First-principles data

CdMg2TeSe2 in #36, (310) surface plane, outermost layer MgCdTeSe, subsurface MgSe; r²SCAN+rVV10; energy of occupied surface states above the valence band maximum: 0.17 eV; scalar surface stress ½ Tr f (positive if tensile): 0.1 N/m
VTaO4 in #14, (10-1) surface plane, outermost layer 2 O, subsurface TaV; r²SCAN+U; energy of occupied surface states above the valence band maximum: 0.15 eV; scalar surface stress ½ Tr f (positive if tensile): 0.5 N/m
MoCa3O6 in #148, (21-34) surface plane, outermost layer Ca, subsurface CaO3; r2SCAN; energy of occupied surface states above the valence band maximum: 1.03 eV; scalar surface stress ½ Tr f (positive if tensile): 0.1 N/m
K2(OH)Br in P21/m, (012) surface, ending in KHBr over O; r2SCAN; energy of occupied surface states above the valence band maximum: 0.12 eV; scalar surface stress ½ Tr f (positive if tensile): 0.2 N/m
LiIO4 in P21/c, (10-1) surface, ending in half a plane of O over half a plane of O, O, O, I, 2 Li, I, O, O, 2 O, 2 O and O; r2SCAN; energy of occupied surface states above the valence band maximum: 0.44 eV; scalar surface stress ½ Tr f (positive if tensile): 0.1 N/m
beta-Ni2P2O7, (010) surface plane, outermost layer Ni, subsurface 2 O; r²SCAN+U; energy of occupied surface states above the valence band maximum: 0.32 eV; surface LUMO depth below the bulk conduction band minimum: 0.34 eV; scalar surface stress ½ Tr f (positive if tensile): 0.8 N/m
SbO5P in #15, (001) surface plane, outermost layer a half-occupied layer of Sb, subsurface O; r2SCAN; energy of occupied surface states above the valence band maximum: 0.94 eV; scalar surface stress ½ Tr f (positive if tensile): 0.2 N/m
SrSiAs2O8 in #12, (11-2) surface plane, outermost layer O, subsurface O; r2SCAN; energy of occupied surface states above the valence band maximum: 0.31 eV; scalar surface stress ½ Tr f (positive if tensile): 1.3 N/m